DFT results

hexagonal intermetallic Hf3Pd2PtAl3 (P-6, hexagonal) by DFT (r2SCAN) -> (ρλ)_max (worst transport axis) 48.9 ×10⁻¹⁶ Ω m²
Mg2Cd3S5 (R-3m), -2% biaxial strain in the (10-10) plane by DFT-PBEsol -> lowest zone-center optical phonon frequency (negative if imaginary) 55.04 cm-1
Sc3TlC (Pm-3m), electrons by HSE06+SOC -> Seebeck coefficient at 900 K and a carrier concentration of 1e+18 cm⁻³ 10 uV/K, Seebeck coefficient at 900 K and a carrier concentration of 1e+19 cm⁻³ 6 uV/K, Seebeck coefficient at 900 K and a carrier concentration of 1e+20 cm⁻³ -28 uV/K, Seebeck coefficient at 900 K and a carrier concentration of 1e+21 cm⁻³ -110 uV/K
MoO3-II (P21/m), +3% uniaxial strain along [100] by r2SCAN+rVV10 -> largest Mo–ligand distance in the first coordination shell 1.944 angstrom, mean lateral strain ε_lat -0.769 %
Sm3RuO7 (Amm2) by DFT (r2SCAN) -> compression modulus 127 GPa
ZrS3 (P21/m) by r2SCAN+rVV10 -> Zr 4d orbital occupancy per atom 2.7, S 3p orbital occupancy per atom 4.4, mean energy of the filled sulfur 3p states measured from the valence band edge -2.75 eV
GaSbO4 (I41md), (100) surface by band alignment in G0W0 (on r2SCAN's bands) -> surface IP (G0W0) 9.66 eV, G0W0 electron affinity of the most stable surface 6.16 eV
amorphous zirconium hafnium oxynitride (Hf/(Zr+Hf) = 0.42, N/(N+O) = 0.2) by r2SCAN+rVV10 (remark: a learned potential made the glass) -> density 7.26 g/cm³
EuPd2Cu3 (P6/mmm) by DFT (r2SCAN) -> magnitude of the Pd quadrupole coupling constant 111 MHz, position of the highest-frequency peak in the palladium NQR spectrum 33.2 MHz, principal EFG component Vzz at the Cu site 5.04 ×10²¹ V/m², quadrupole asymmetry parameter for copper 0.43, magnitude of the Cu quadrupole coupling constant 26.8 MHz, position of the highest-frequency peak in the copper NQR spectrum 13.8 MHz
cubic cesium rubidium cadmium fluoride (Cs4RbCd3F12) (Im-3m, cubic) by DFT (r2SCAN) -> average QTAIM atomic volume of Cs 34.4 Å3, average QTAIM atomic volume of Rb 21.4 Å3, average QTAIM atomic volume of Cd 13.8 Å3, average QTAIM atomic volume of F 15.8 Å3
tetragonal intermetallic WCr2Ga (P4/mmm, tetragonal) by DFT (r2SCAN) -> R at λ = 450 nm 53 %, R at λ = 550 nm 56 %, R at λ = 633 nm 53 %, R at λ = 650 nm 52 %
Dy2TiO5 (Pnma) by DFT (r2SCAN) -> dimensionless Fröhlich hole–phonon coupling constant 3.81, hole-polaron binding energy Eb 289 meV, effective LO phonon energy ħω_LO 73 meV